DFT results

According to r2SCAN+U, Fe₃O₂F₄ in P4₂/mnm (temperature: 300, grain: 50) has a relative weight of four-phonon processes in the scattering of heat-conducting phonons at 300 K (r2SCAN+U Boltzmann transport) of 6.8 %, a phonon mean free path at 50% cumulative lattice thermal conductivity at 300 K (BTE, r2SCAN+U) of 21.1 nm and a r2SCAN+U lattice thermal conductivity at 300 K for a grain size of 50 nm, normalized to the bulk value of 64 %.

According to r2SCAN+U, CuBe₂CoO₄ in R3m has a relative weight of four-phonon processes in the scattering of heat-conducting phonons at 300 K (r2SCAN+U Boltzmann transport) of 8.3 %.